Calculated properties

Within DFT-r2SCAN, tetragonal BaFeZnP2 (barium iron zinc phosphide) in P4/nmm is found to have an average volume per atom of 20.2 Å³ per atom.
NiTa<sub>4</sub>Si in I422, tetragonal was studied in DFT-r2SCAN, where its average Bader volume of Ta equals 16.0 Å3, its average Bader volume of Ni equals 14.5 Å3 and its average Bader volume of Si equals 16.2 Å3.
Within DFT-r2SCAN, Sr<sub>6</sub>HoScB<sub>6</sub>O<sub>18</sub> in R-3, rhombohedral (at T = 300 K) is found to have a 3rd-order/2nd-order force ratio in percent for thermal displacements with classical statistics of 13, a percentage contribution of four-phonon processes to the scattering of heat-carrying phonons of 13 and a percentage contribution of tunneling to thermal conductivity of 25.
SnAgCu<sub>2</sub> in Fm-3m, cubic was studied in DFT-r2SCAN, where its Fermi-level density of states g(E<sub>F</sub>) in the presence of SOC equals 0.21 per eV per atom.
CrTa<sub>5</sub> in C2/m, monoclinic was studied in DFT-r2SCAN, where its stiffness matrix element C<sub>11</sub> equals 281 GPa, its stiffness matrix element C<sub>12</sub> equals 163 GPa, its stiffness matrix element C<sub>13</sub> equals 161 GPa, its stiffness matrix element C<sub>22</sub> equals 272 GPa, its stiffness matrix element C<sub>23</sub> equals 164 GPa and its stiffness matrix element C<sub>33</sub> equals 290 GPa.
Within DFT-r2SCAN, Ti3Ni2IrAl3 in P-62m is found to have an unscreened Drude plasma energy of 2.23 eV, a minimum unscreened plasma energy over polarizations of 1.30 eV, an energy of the lowest plasmon mode of 17.60 eV, a solar absorptivity of the opaque material of 45 %, a visible light transmittance of a 10 nm film of 18 % and a spectral extent of optical hyperbolicity of 0.00 eV.
Ga on Zn's site next to a vacancy of O in InGaZnO4 in P2/m (an ordered alloy) was studied in DFT-HSE06, where its total magnetic moment in charge state +3 equals 0 μ_B and its total magnetic moment in charge state +1 equals 0 μ_B.
Within QSGW, GaGeSe in P-3m1, trigonal is found to have a smallest direct gap from quasiparticle self-consistent GW of 1.59 eV.
Within PET-OMat-S (machine-learned potential), Zn<sub>2</sub>TaSi in P4/mmm, tetragonal is found to have a G<sub>H</sub> of 49.22 GPa, a Young's modulus E in the Hill approximation of 131.3 GPa, an elastic stiffness constant C<sub>11</sub> of 185.6 GPa, an elastic stiffness constant C<sub>12</sub> of 121.1 GPa, an elastic stiffness constant C<sub>13</sub> of 106.0 GPa and an elastic stiffness constant C<sub>33</sub> of 157.2 GPa.
Within r2SCAN+U, TaMnZn<sub>2</sub>O<sub>6</sub> in P1, triclinic is found to have a ΔE<sub>hull</sub> of 56 meV atom⁻¹, a density ρ of 7.15 g/cm³ and a formation enthalpy with spin-orbit coupling of -2.276 eV/atom.
Within r2SCAN+rVV10, PtGeS<sub>3</sub> in C2/m, monoclinic (at T = 300 K) is found to have an ω at 50% κ<sub>ph</sub> accumulation of 65 cm^-1 and an ω at 90% κ<sub>ph</sub> accumulation of 138 cm^-1.
In substituting for Au (next to 6 Au and 6 Pd) in Pd2Au7 in P-31m (1 in 21) was studied in DFT-r2SCAN, where its cell parameter a equals 5.007 Å, its lattice parameter c equals 7.048 Å, its mean dopant-site bond length (CN = 12) equals 2.878 Å and its change in average atomic volume equals 0.602 %.